At the DFT (PBE) level, Ce₂Sn₉As₉ in R3̄m shows a unit cell volume (hexagonal axes, Z = 3) of 1571 Å³. According to DFT (PBEsol), BaAu₂SiO₃Se in P1 has a unit cell volume (Z = 1) of 152.8 Å³. At the rVV10 level, WSSe in C2/m shows a unit cell volume of 239.3 Å³ and a number of formula units Z of 4. At the DFT (r2SCAN) level, Cs₂GeSe₃ in C2/m shows a unit cell volume of 931.1 Å³ and a number of atoms in the cell of 24. At the DFT (PBE) level, LuAlGa₂O₆ in Cm shows a unit cell volume of 232.8 Å³ and a number of atoms in the cell of 20. According to MACE-MPA-0 (machine-learned potential), In₂GaAlSe₆ in C2/c has a unit cell volume of 1100 Å³, a number of atoms in the cell of 40 and a volume per atom of 27.50 Å³. At the r2SCAN+U level, Fe₂Sc₂OF₁₀ in Fmmm shows a unit cell volume of 954.6 Å³ and a number of formula units Z of 4. According to DFT (r2SCAN), Zn₂InGa₂ in I4/mmm has a unit cell volume (10 atoms) of 184.8 Å³ and a volume per atom of 18.48 Å³. At the MACE-MPA-0 (machine-learned potential) level, Sc2CdGa in Fm-3m shows a unit cell volume of 332.0 Å³ and a number of atoms in the cell of 16. At the r2SCAN+rVV10 level, Zr₈Pt₂CuNi in I4/mmm shows a unit cell volume of 463.6 Å³ and a number of formula units Z of 2. According to PET-OMat-S (machine-learned potential), CuTiNS in R3̄m has a unit cell volume (hexagonal axes, Z = 6) of 311.9 Å³. According to DFT-LDA, Li₂LuCl₅ in I4/m has a unit cell volume (Z = 2) of 340.3 Å³. At the DFT-LDA level, Y2In2Ga3AlN8 in Pm shows a unit cell volume of 216.8 Å³, a number of formula units Z of 1 and a volume per atom of 13.55 Å³. According to DFT (PBE), In3Ni2 in P-3m1 has a unit cell volume (5 atoms) of 91.38 Å³ and a volume per atom of 18.28 Å³. According to DFT (PBEsol), Sr₂PbSnO₆ in P4/mmm has a unit cell volume of 142.9 Å³, a number of formula units Z of 1 and a volume per atom of 14.29 Å³. At the DFT (r2SCAN) level, Ca₃Zn₂As₄ in C2/m shows a unit cell volume (18 atoms) of 399.8 Å³. At the PET-OMat-S (machine-learned potential) level, wurtzite cadmium monosulfide in P6₃mc shows a unit cell volume of 104.7 Å³ and a number of formula units Z of 2. At the r2SCAN+rVV10 level, Ba2Sb2O7 in Imma shows a unit cell volume of 645.9 Å³ and a number of formula units Z of 4. According to EAM (force field), Fe4Ni in Fmmm has a unit cell volume of 233.6 Å³ and a number of atoms in the cell of 20. At the PBE+D3(BJ) level, orthorhombic SiS2 in Ibam shows a unit cell volume of 283.2 Å³ and a number of formula units Z of 4. At the r2SCAN+U+rVV10 level, La₃CuO₆ in P2/m shows a unit cell volume (Z = 1) of 147.0 Å³. At the AM05 level, MgCdTeS in Cm shows a unit cell volume of 455.1 Å³ and a number of formula units Z of 4. At the DFT (r2SCAN) level, CsH₃P₂O₆ in P1̄ shows a unit cell volume of 343.7 Å³, a number of formula units Z of 2 and a volume per atom of 14.32 Å³. According to DFT (PBEsol), RbCrI₃ in C2/m has a unit cell volume (Z = 4) of 718.7 Å³. According to DFT (PBEsol), ZrNi₂As₂ in I4/mmm has a unit cell volume (Z = 2) of 146.6 Å³. According to WC, Mg₂ZnCdSe₄ in Cm has a unit cell volume of 421.4 Å³ and a number of formula units Z of 2. According to DFT (PBEsol), magnesium boronitride in P6₃/m has a unit cell volume (Z = 2) of 141.1 Å³. According to r2SCAN+rVV10, Rb16PdGe7Cl46 in I4/mmm has a unit cell volume (Z = 2) of 3766 Å³. At the DFT (r2SCAN) level, Hf₂₀Ag₃Sn₁₂Bi in P3̄1m shows a unit cell volume of 762.8 Å³ and a number of atoms in the cell of 36. According to DFT (PBEsol), MgCdZn₂Se₄ in Cm has a unit cell volume of 396.1 Å³ and a number of formula units Z of 2. According to DFT (r2SCAN), PbCaF4 in P4/mmm has a unit cell volume of 92.13 Å³ and a number of formula units Z of 1. At the DFT (PBE) level, Ta₅ZnB₂ in I4/mcm shows a unit cell volume (32 atoms) of 460.2 Å³.